Sn2Ge3 in Cm, monoclinic | DFT (r2SCAN) | volume of the conventional unit cell: 550.2 Å³ | number of formula units Z: 4
Cs3Sb2Br9 in P-3m1 | r2SCAN+rVV10 | volume of the conventional unit cell (14 atoms): 512.8 Å³
OsCl5 in P-1, triclinic | r2SCAN+rVV10 | volume of the conventional unit cell (12 atoms): 291.2 Å³ | volume per atom: 24.27 Å³
Li2Ag3In3 in Cm, monoclinic | PBE+D3(BJ) | volume of the conventional unit cell (16 atoms): 292.1 Å³
Li4SnOsO6 in C2, monoclinic | DFT (r2SCAN) | volume of the conventional unit cell: 232.3 Å³ | number of formula units Z: 2
half-Heusler TiIrAs | r2SCAN+rVV10 | volume of the conventional unit cell (Z = 4): 203.9 Å³
CaCuF4 in I4/mcm, tetragonal | DFT (r2SCAN) | volume of the conventional unit cell (24 atoms): 298.8 Å³ | volume per atom: 12.45 Å³
Sc3TlB in Pm-3m, cubic | DFT (r2SCAN) | volume of the conventional unit cell: 102.1 Å³ | number of atoms in the cell: 5